- gadolinium pyrosilicate (#12): DFT-r2SCAN largest single-site spin moment (m_max) 6.751 μB
- Sr5SnSi2 (#140): DFT-r2SCAN (remark: metallic, and in good metals electrons carry most of the heat) bulk modulus divided by modulus of rigidity 1.34, speed of sound (longitudinal) 4.22 km s⁻¹, transverse acoustic velocity 2.58 km s⁻¹, mean sound speed 2.85 km s⁻¹, θ_D 262 K, minimum phonon thermal conductivity 0.50 W/m-K
- La2RuZn2 (#12): DFT-r2SCAN absorption cross section per unit volume of a small sphere in water from 400 to 700 nm 15 μm²/μm³, absorption cross section per unit volume of a small sphere in water from 700 to 1350 nm 4.7 μm²/μm³
- Ba2AgZn4In3 (#115): DFT-r2SCAN incompressibility 47 GPa
- Cu5Al (#65): DFT-r2SCAN mean atoms-in-molecules (AIM) basin volume for Cu 12.8 Å3, mean atoms-in-molecules (AIM) basin volume for Al 7.0 Å3
- lead titanate (#15), V_{Pb}: r²SCAN with HSE06 band edges (remark: further charges may be stable) ZPL position for electron capture by a center of charge +2 2.59 eV, reorganisation energy λ for electron capture by a centre of charge +2 2.08 eV
- Ba3Ga3Si (Imm2): DFT-r2SCAN incompressibility 30 GPa
- Ba4Hf3O10 (I4/mmm), interstitial Ba: r²SCAN with HSE06 band edges unpaired-spin count for q = +2 0.00, unpaired-spin count for q = +1 1, unpaired-spin count for q = 0 0.00
- Bi2HgO5 (#61): a photovoltaic cell's simulation (drift-diffusion, with HSE06's gap and AMSET on r²SCAN's bands) η_PV (638 nm laser illumination) 22.6 %, FF under 638 nm laser irradiation 64 %, short-circuit current per unit incident power under 638 nm laser illumination 467 mA/W, V_oc under 638 nm laser irradiation 0.75 V
- CdGa3 (#65): DFT-r2SCAN volume per atom 19.1 Å³/atom
- SnTaNbO6 (#8): DFT-r2SCAN heat of formation -2.58 eV per atom
- trigonal Te(10-10) with an orthorhombic Zn2SnO4(010) [spinel (110)] overlayer: r²SCAN+rVV10 work of separation per unit area 0.807 J/m², smallest cross-interface atomic separation 2.15 Å, interface dipole barrier -0.0199 eV
- Ta3TeI4Br3 (#156): r²SCAN+rVV10 electric field gradient (EFG) V_zz at bromine nuclei -13.7 ×10²¹ V/m², asymmetry parameter of the electric field gradient at Br 0.56, absolute value of the nuclear quadrupole coupling constant of bromine 102 MHz, highest nuclear quadrupole resonance frequency of bromine 53.7 MHz
- K2Cd2O3 (#14): DFT-r2SCAN rms vibrational amplitude of O in the a direction at 298 K 0.142 Å, u_rms(O) along b at 298 K 0.135 Å, u_rms of O along c at 298 K 0.128 Å
- Ag2AlF5 (#71): DFT-r2SCAN gravimetric heat capacity at constant volume (298 K) 0.497 J/(g K)
- In3NP2 (#44): DFT-PBEsol Debye temperature derived from elastic moduli 306.6 K